Simulation summary

- PbSiGe2 [Pmn21]: MACE-MPA-0 (machine-learned potential) unit cell volume 209.7 Å³, number of formula units Z 2, volume per atom 26.21 Å³
- AuGaS2 [P3m1]: PBE+D3(BJ) unit cell volume 85.12 Å³, number of formula units Z 1
- SrPbLa4O8 [Amm2]: MACE-MPA-0 (machine-learned potential) unit cell volume 501.1 Å³, number of formula units Z 2
- CuInSiO4 [Imma]: PBEsol unit cell volume (Z = 4) 308.9 Å³
- TaHfPt2Te8 [P2/m]: AM05 (remark: doubtful: it relaxed to a cell whose proportions differ from the given one's by over 8%) unit cell volume 333.4 Å³, number of formula units Z 1
- Zn2SSe [P3m1]: PBEsol+U unit cell volume 81.29 Å³, number of formula units Z 1
- Cd2SeTe [Amm2]: rev-vdW-DF2 (remark: doubtful: two programs disagree under rev-vdW-DF2) unit cell volume 221.5 Å³, number of formula units Z 2
- zinc-blende HgSe [F-43m]: r²SCAN+rVV10 unit cell volume 234.0 Å³, number of atoms in the cell 8, volume per atom 29.25 Å³
- InCu [P63/mmc]: r²SCAN unit cell volume 74.38 Å³, number of atoms in the cell 4
- alpha-SnSe: LDA unit cell volume (Z = 4) 202.2 Å³
- In2AlGaS4 [Cm]: PBEsol unit cell volume 369.2 Å³, number of atoms in the cell 16, volume per atom 23.07 Å³
- ordered Zn2PBr0.5Cl0.5 [I-4]: PBEsol unit cell volume 355.5 Å³, number of atoms in the cell 16, volume per atom 22.22 Å³